Computed values

triclinic AsF12Na6 (No. 2) | r2SCAN meta-GGA | hull distance: 57 meV/atom | E_coh: 3.63 eV atom⁻¹ | density: 2.88 g/cm³
tetragonal AgIn4 (No. 87) | r2SCAN meta-GGA | g(EF): 0.42 per eV per atom
triclinic B3BaPt6 (No. 1) | r2SCAN meta-GGA | CIELAB lightness L*: 75 | CIELAB a*: 1 | b* (CIELAB color): 4 | C* value in CIELAB color space: 4
MgRh2ZnGa2 (P-3m1) | r2SCAN+SOC | theoretical VBM–CBM gap: 0.00 eV
tetragonal BaFe2Si2 (No. 139) | r2SCAN meta-GGA | electric field gradient Vzz at Ba: -12.2 ×10²¹ V/m² | electric field gradient asymmetry η at the barium nucleus: 0.00 | magnitude of CQ(Ba): 69.4 MHz | highest pure quadrupole resonance frequency of barium: 34.7 MHz | electric field gradient Vzz at Fe: 5.90 ×10²¹ V/m² | electric field gradient asymmetry η at the iron nucleus: 0.10
orthorhombic AgSnTe3Y (No. 63) | r2SCAN with spin–orbit coupling | spin splitting of the valence band: 0.00 meV | spin-splitting coefficient αVB: 0.00 eV Å | conduction-band spin splitting: 0.00 meV | coefficient α of the linear-in-k spin splitting in the conduction band: 0.00 eV Å
CuAu-ordered Ga2SbAs (P-4m2), (100) surface | r2SCAN+rVV10 | surface energy per unit area: 0.72 J/m2
monoclinic GeO5Sc2 (100) surface (No. 15), O-terminated, with ScO, GeO, ScO, O, O, ScO, GeO, ScO, O, O and ScO beneath, from the bulk band edges | r2SCAN meta-GGA | surface ionisation energy: 6.90 eV
tetragonal AgOScY2 (No. 123) | r2SCAN meta-GGA | imaginary part of the interband dielectric function at 3 eV: 6.7 | imaginary part of the interband dielectric function at 5 eV: 5.9
tetragonal As3Ca2MnPd4 (No. 115) | r2SCAN meta-GGA | electric field gradient Vzz at Ca: -0.94 ×10²¹ V/m² | electric field gradient asymmetry η at the calcium nucleus: 0.92 | magnitude of CQ(Ca): 0.928 MHz | highest pure quadrupole resonance frequency of calcium: 0.181 MHz | electric field gradient Vzz at Mn: 1.07 ×10²¹ V/m² | electric field gradient asymmetry η at the manganese nucleus: 0.00
cubic B6Ba (No. 221), hole carriers | r2SCAN with spin–orbit coupling (remark: The undoped crystal's own electrons and holes change the coefficient by 10 μV/K or more up to 10¹⁹ per cm³ at 300 K, up to 10²⁰ at 600 K and up to 10²⁰ at 900 K, and the second set's often at heavier doping and lower temperature too. Those values, of which some even have their sign reversed, hang on the gap, and on giving electrons and holes the same relaxation time. r2SCAN usually makes a gap too narrow. HSE06 gives these bands a gap of 0.40 eV) | peak relaxation-time-normalized power factor at 300 K: 14 ×10¹⁰ W/(m K² s) | peak relaxation-time-normalized power factor at 600 K: 42 ×10¹⁰ W/(m K² s) | peak relaxation-time-normalized power factor at 900 K: 72 ×10¹⁰ W/(m K² s)
hexagonal CMgN2 (No. 194), N self-interstitial (N_i) | r2SCAN with HSE06 band edges | triple acceptor level (2-/3-) above Ev: 4.17 eV | triple acceptor level (2-/3-) below Ec: 0.80 eV
trigonal Cd3HgSTe3 (No. 156) | r2SCAN meta-GGA | heat of formation: -0.50 eV atom⁻¹
triclinic Cu2S3SeSnZn (No. 1), n-type carriers | r2SCAN with spin–orbit coupling (remark: The undoped crystal's own electrons and holes change the coefficient by 10 μV/K or more up to 10¹⁸ per cm³ at 600 K and up to 10¹⁹ at 900 K, and the second set's often at heavier doping and lower temperature too. Those values hang on the gap, and on giving electrons and holes the same relaxation time. r2SCAN usually makes a gap too narrow. HSE06 gives these bands a gap of 1.16 eV) | peak relaxation-time-normalized power factor at 300 K: 4.1 ×10¹⁰ W/(m K² s) | peak relaxation-time-normalized power factor at 600 K: 13 ×10¹⁰ W/(m K² s) | peak relaxation-time-normalized power factor at 900 K: 24 ×10¹⁰ W/(m K² s)
thortveitite-type As2Mg2O7 (No. 12) | r2SCAN meta-GGA | density: 3.97 g/cm³ | signed distance to the hull of all other phases (positive above): -3 meV/atom | E_coh: 4.69 eV atom⁻¹; vs measured: density = 3.982 g/cm³ (thortveitite type, directly measured density)
tetragonal CoSiZr4 (No. 97) | r2SCAN meta-GGA | heat of formation: -0.46 eV atom⁻¹
CrIn4 (Im-3m) | PBEsol+DMFT at 600 K with a fixed double counting, paramagnetic | Eg (DMFT, paramagnetic): 0.0 eV | correlation-induced mass enhancement calculated with DMFT: 1.99 | Sommerfeld parameter γ per f.u. in dynamical mean-field theory (DMFT): 3.2 mJ/(mol K²) | instantaneous local moment (DFT+DMFT): 2.449 μ_B | local magnetic moment at long times in dynamical mean-field theory: 0.90 μ_B
rhombohedral Bi3InPb3Te8 (No. 166) | r2SCAN+rVV10 | K0: 42 GPa
cubic Br6Fr2Nb (No. 225) | r2SCAN meta-GGA | unit-cell parameter a: 10.99 angstrom | density: 5.088 g/cm³ | nearest-neighbor distance averaged over all atoms: 2.875 angstrom | minimum distance between any two atoms: 2.585 angstrom
orthorhombic S4SbSc5 (No. 71) | r2SCAN meta-GGA | rms electron velocity at the Fermi level: 5.65 10⁵ m/s | plasma frequency along the a axis: 4.88 eV | b-axis plasma energy ħω_p: 5.34 eV | c-axis plasma frequency: 3.52 eV
rhombohedral Bi2MgSe4 (No. 166), Sn at the Bi position (Sn_Bi) | r2SCAN+rVV10 with HSE06 band edges (remark: further charges may be stable) | transition level (+/-) above Ev: 0.44 eV | transition level (+/-) below Ec: 0.76 eV
orthorhombic CoCs2O3 (No. 63) | r2SCAN+U | density: 4.61 g/cm³ | signed distance to the hull of all other phases (positive above): 19 meV/atom
triclinic Al3Ge2In3Sc3Sn (No. 2) | r2SCAN meta-GGA | mean bond length at the Ge site for 12-fold coordination: 3.043 angstrom
triclinic Cu5O13Sc5 (No. 1) | PBEsol+U (remark: signs depend on the cell's orientation) | piezoelectric modulus e11: 0.29 C/m2 | piezoelectric modulus e12: 1.59 C/m2 | piezoelectric modulus e13: 1.11 C/m2 | piezoelectric modulus e14: -0.26 C/m2 | piezoelectric modulus e15: 0.25 C/m2 | piezoelectric modulus e16: -0.34 C/m2